Q: What does r2SCAN give for monoclinic RaCrN3 (No. 11)?
A: The magnetisation is 0.15 T and the spin polarisation at Fermi level is 100 %.

Task: estimate the r2SCAN+U result for orthorhombic Cs2KU2O7 (No. 63).
Answer: magnetisation 0.052 T

Task: estimate the r2SCAN+rVV10 result for monoclinic CsPaSe2 (No. 11).
Answer: magnetisation 0.18 T and spin polarisation at Fermi level 98 %

Q: What does r2SCAN give for monoclinic Ti2Nb3Cu2 (No. 12)?
A: The magnetisation is 0.18 T and the spin polarisation at Fermi level is 6 %.

Q: What does r2SCAN give for hexagonal Ce4CuOS6 (No. 186)?
A: The magnetisation is 0.14 T and the spin polarisation at Fermi level is 100 %.

Q: What does r2SCAN give for orthorhombic GdRuCu (No. 74)?
A: The magnetisation is 1.62 T and the spin polarisation at Fermi level is -4 %.

Task: estimate the r2SCAN+rVV10 result for monoclinic K2Np2PuSe6 (No. 12).
Answer: magnetisation 0.40 T and spin polarisation at Fermi level 100 %

Q: What does r2SCAN give for hexagonal Zr3PdAl3Ge2 (No. 189)?
A: The magnetisation is 0.050 T and the spin polarisation at Fermi level is 44 %.